When the 189Os Mössbauer spectrum of scandium osmium oxide Sc₃OsO (Cmcm) is calculated with DFT-r2SCAN, the isomer shift δ at the Os site referred to the iridium-189 source is -1.67 mm/s.
When the 189Os Mössbauer spectrum of scandium osmium germanide ScOsGe (P-62m) is calculated with DFT-r2SCAN, the isomer shift δ at the Os site referred to the iridium-189 source is 0.44 mm/s.